## ScCuS2 in R-3m, no. 166
LDA results
volume of the conventional unit cell (hexagonal axes): 244.9 Å³
number of atoms in the cell: 12
volume per atom: 20.41 Å³

## CsScO2 in Pna21, no. 33
r2SCAN+rVV10 results
volume of the conventional unit cell (Z = 4): 329.3 Å³
volume per atom: 20.58 Å³

## Mn2GaN in P63/mmc, no. 194
r2SCAN results
volume of the conventional unit cell: 95.84 Å³
number of atoms in the cell: 8
volume per atom: 11.98 Å³

## Zn4SSe2Te in P3m1, no. 156
SevenNet-0 (machine-learned potential) results
volume of the conventional unit cell: 193.7 Å³
number of atoms in the cell: 8
volume per atom: 24.21 Å³

## K2UPuN4 in P2/m, no. 10
r2SCAN results
volume of the conventional unit cell (8 atoms): 137.1 Å³

## tetragonal PbTiO3 in P4mm
r2SCAN+SOC results
volume of the conventional unit cell (Z = 1): 66.46 Å³

## Rb2K2PdTe2Cl2 in Cmmm
r2SCAN+rVV10 results
volume of the conventional unit cell (Z = 2): 560.0 Å³

## TiCoSi in Pnma, no. 62
r2SCAN results
volume of the conventional unit cell (12 atoms): 154.3 Å³

## Sr2Pd3Si5 in Ibam, no. 72
r2SCAN results
volume of the conventional unit cell (Z = 4): 730.4 Å³

## Nd2Rh4In3 in C2/m, no. 12
r2SCAN results
volume of the conventional unit cell: 365.4 Å³
number of formula units Z: 2
volume per atom: 20.30 Å³

## NaCu4Se3 in P4/mmm
revPBE results
volume of the conventional unit cell (Z = 1): 155.9 Å³

## NaCdPb in P-62m, no. 189
r2SCAN results
volume of the conventional unit cell (Z = 3): 235.5 Å³

## alpha-CaH2
r2SCAN results
volume of the conventional unit cell (Z = 4): 141.2 Å³

## Na2CdSTe in P3m1, no. 156
PBEsol results
volume of the conventional unit cell: 128.7 Å³
number of formula units Z: 1

## BaNd2CoS5 in I4/mcm
r2SCAN results
volume of the conventional unit cell: 839.9 Å³
number of atoms in the cell: 36

## Ba2GeN in P21/c, no. 14
r2SCAN results
volume of the conventional unit cell: 979.5 Å³
number of atoms in the cell: 32